First-principles data

With r2SCAN meta-GGA, we obtain for LaMg2Pd2 in I4/mmm a resistivity times mean free path along worst axis of 15.1 ×10⁻¹⁶ Ω m².
With r2SCAN meta-GGA, we obtain for HfRuRhGe in I-4m2 a resistivity times mean free path along worst axis of 102 ×10⁻¹⁶ Ω m².
With r2SCAN meta-GGA, we obtain for Sr3Rh7Si2 in R-3m a resistivity times mean free path along worst axis of 22.1 ×10⁻¹⁶ Ω m².
With r2SCAN meta-GGA, we obtain for Ti4CoIr3 in I4/mmm a resistivity times mean free path along worst axis of 19.3 ×10⁻¹⁶ Ω m².
Calculations on ScPt2Al2 in P21/m with r2SCAN meta-GGA yield a resistivity times mean free path along worst axis of 55.3 ×10⁻¹⁶ Ω m².
Calculations on YNiSi in Pnma with r2SCAN meta-GGA yield a resistivity times mean free path along worst axis of 24.8 ×10⁻¹⁶ Ω m².
Calculations on Sc2RuAg3 in P4/mmm with r2SCAN meta-GGA yield a resistivity times mean free path along worst axis of 21.0 ×10⁻¹⁶ Ω m².
Calculations on Sr5Ga5Bi in P-6m2 with r2SCAN meta-GGA yield a resistivity times mean free path along worst axis of 159 ×10⁻¹⁶ Ω m².
Calculations on Y3Pd2Ag3 in P-62m with r2SCAN meta-GGA yield a resistivity times mean free path along worst axis of 15.9 ×10⁻¹⁶ Ω m².
Calculations on Ni2SnTe2 in P63/mmc with r²SCAN+rVV10 yield a resistivity times mean free path along worst axis of 32.4 ×10⁻¹⁶ Ω m².
Calculations on EuCo2Ga3 in Cmcm with r2SCAN meta-GGA yield a resistivity times mean free path along worst axis of 34.8 ×10⁻¹⁶ Ω m².
With r2SCAN meta-GGA, we obtain for ErNi2Al3 in P6/mmm a resistivity times mean free path along worst axis of 19.8 ×10⁻¹⁶ Ω m².